First-principles data

Mn7C3 (Pnma)
functional: r²SCAN
magnetic moment per formula unit: 0.00 μB